| compound | symmetry | functional | remark | result |
|---|---|---|---|---|
| MoPt3 | Pmmn | DFT-r2SCAN | - | cell volume 121.6 Å³; number of atoms in the cell 8 |
| PtRu2Ti3 | P4/mmm | DFT-r2SCAN | - | unit cell volume 88.91 Å³; number of formula units Z 1 |
| CrAlSc3N5 | Cm | DFT-r2SCAN | - | cell volume 1701 Å³; number of formula units Z 16; volume per atom 10.63 Å³ |
| AlMoTi2 | P4/mmm | DFT-r2SCAN | - | cell volume 64.18 Å³; number of formula units Z 1; volume per atom 16.04 Å³ |
| Ni6HfSb | P4/mmm | SevenNet-l3i5 (machine-learned potential) | - | conventional cell volume 102.9 Å³; number of formula units Z 1; volume per atom 12.86 Å³ |
| Co2FeCr | I-4m2 | DFT-PBEsol | doubtful | unit-cell volume (Z = 2) 83.82 Å³ |
| Mn6AgTbO8 | R3 | PBE+U | - | cell volume V (hexagonal axes) 621.1 Å³; number of atoms in the cell 48; volume per atom 12.94 Å³ |
| Heusler GaVMn2 | Fm-3m | DFT-r2SCAN | - | unit cell volume (Z = 4) 222.6 Å³ |